At the r²SCAN level, tetragonal Ce2Fe2O3S2 (I4/mmm, tetragonal) shows an atomic volume of 15 Å³/atom.
At the r²SCAN level, rhombohedral TlIrF6 (R-3, rhombohedral) shows an E_above_hull of 0.0 meV per atom, a cohesive energy of 3.65 eV per atom, a calculated density of 6.80 g/cm3 and a ΔE_f with SOC of -1.843 eV per atom.
At the r²SCAN level, tetragonal CaCu4Al2 (I4/mmm, tetragonal) shows a ρ × λ (worst axis) of 16.3 ×10⁻¹⁶ Ω m².
According to r2SCAN+rVV10, a-SnO2–ZnO–Al2O3 (54.3 mol% SnO2, 37 mol% ZnO, 8.7 mol% Al2O3) (remark: a learned potential made the glass; this method failed its lab check; its conductivities tend to be low) has an Allen–Feldman (AF) thermal conductivity at T = 300 K of 0.800 W/(m K) and a D_th at 300 K of 0.312 mm²/s.
According to r2SCAN+rVV10, TiNb2Te6 (C2/m) has a magnetic moment at the Ti site of 0.07 μB and a magnetic moment at the Nb site of 0.42 μB.
At the r²SCAN level, hexagonal La3AuGeS7 (P63, hexagonal) shows an ε_s of 16.
At the HISS level, a (110)-oriented L21 YAg2In surface (4.9 Å film) (remark: doubtful: it includes the strain energy of another functional's geometry) shows a γ_surf of 1.0 J m⁻².
At the r²SCAN level, tetragonal HfNbSi2P2 (P4mm, tetragonal) shows an unsigned quadrupole coupling constant (QCC) of Nb of 30.9 MHz, a position of the highest-frequency peak in the niobium NQR spectrum of 5.15 MHz, an EFG V_zz (Si) of -4.28 ×10²¹ V/m² and an electric field gradient asymmetry η at the silicon nucleus of 0.01.
According to HSE06 + SOC, free holes in orthorhombic CdZnSe2 (Pmn21, orthorhombic) has a 600 K Seebeck coefficient when doped to 1e+18 carriers per cubic centimeter of 567 μV K⁻¹, a 600 K Seebeck coefficient when doped to 1e+19 carriers per cubic centimeter of 372 μV K⁻¹, a 600 K Seebeck coefficient when doped to 1e+20 carriers per cubic centimeter of 197 μV K⁻¹ and a 600 K Seebeck coefficient when doped to 1e+21 carriers per cubic centimeter of 77 μV K⁻¹.
At the r²SCAN level, Sn substituting for In (next to 2 As and 2 P) in In2Ga4P3As3 (P1) (1 in 4) (remark: doubtful) shows a ΔE_sub of 1.3 eV.
At the N12 level, orthorhombic Al4NP2Bi (Pmm2, orthorhombic) (remark: doubtful: it relaxed to a cell whose proportions differ from the given one's by over 8%) shows a wavenumber of the lowest-lying optical phonon at the Brillouin zone centre (negative if imaginary) of 31.61 cm^-1.
At the r2SCAN with HSE06 band edges level, N on O's site in LaTa3O9 (Pnma) (site 8d at 0.03 0.03 0.16) shows a ZPL position for electron capture by a center of charge 0 of 2.89 eV, a Franck–Condon relaxation energy on electron trapping by the 0 charge state of 1.17 eV, a ⟨ħω⟩ (e⁻ capture, initial q = 0) of 56 meV, a HR factor S, lower limit (e⁻ capture, charge state 0) of 20.9, a classical CC-diagram barrier to nonradiative electron trapping by a defect of charge 0 of 0.63 eV and a peak emission energy E_em for electron capture at charge 0 (if radiative) of 1.72 eV.
According to r2SCAN+rVV10 shifted to the HSE06 gap, orthorhombic Cs4AuH3 (Pmmm, orthorhombic) has a n(0) of 1.85, a high-frequency relative permittivity of 3.41, a real part of the complex refractive index at 589 nm of 1.96, a long-wavelength Δn of 0.010, a 589 nm birefringence of 0.027 and a lowest photon energy with direct absorption coefficient α_dir ≥ 1 μm⁻¹ of 2.68 eV.
According to r²SCAN, tetragonal La3Ga2Al (P4/mmm, tetragonal) has an electron occupation of the 4p subshell per gallium atom of 1.9, a DOS-weighted average of E − E_F over occupied Ga 4p states of -1.41 eV, an electron occupation of the 3p subshell per aluminum atom of 1.9 and a DOS-weighted average of E − E_F over occupied Al 3p states of -1.43 eV.
According to r²SCAN, tetragonal Sr2MgIr3Sn4 (P-4m2, tetragonal) has a density of states at the Fermi level of 0.62 per eV per atom.
According to r2SCAN+rVV10, SnBr4 (P21/c) has an average Bader charge of Sn of 1.73 e and an average Bader charge of Br of -0.43 e.